First-principles data

GaInAs2 (space group I-42d, tetragonal); PET-OMat-S (machine-learned potential); cell volume 425.3 Å³; number of atoms in the cell 16
A15 GaNb3; HSE; cell volume 136.3 Å³; number of atoms in the cell 8; volume per atom 17.04 Å³
Ge2Si3C2 (space group R3m); MACE-MPA-0 (machine-learned potential); cell volume (hexagonal axes) 630.1 Å³; number of atoms in the cell 42
AlGaCu2O4 (space group P-3m1, trigonal); PET-MAD-S 1.6+D3(BJ) (machine-learned potential); cell volume 82.35 Å³; number of formula units Z 1; volume per atom 10.29 Å³
AgCl (space group P63/mmc); GFN1-xTB (tight binding); cell volume 103.5 Å³; number of atoms in the cell 4
GaInBSb3 (space group Cm, monoclinic); GGA-PBE; cell volume 660.5 Å³; number of atoms in the cell 24
CuSbN2 (space group I-42d, tetragonal); LDA; cell volume (16 atoms) 205.7 Å³
Y2Sc2GeBiTe2 (space group P2/m, monoclinic); r2SCAN+SOC; cell volume (Z = 1) 218.2 Å³; volume per atom 27.28 Å³
Ga4RhLaGe2 (space group P4/mmm, tetragonal); GGA-PBEsol; cell volume 149.1 Å³; number of atoms in the cell 8
Al2GaInN4 (space group P-42m, tetragonal); MACE-MPA-0+D3(BJ) (machine-learned potential); cell volume 94.65 Å³; number of formula units Z 1
AlIrTi (space group P-62m, hexagonal); MACE-MPA-0 (machine-learned potential); cell volume 137.7 Å³; number of formula units Z 3
Ru3Co (space group Pmmn, orthorhombic); r²SCAN; cell volume (8 atoms) 102.5 Å³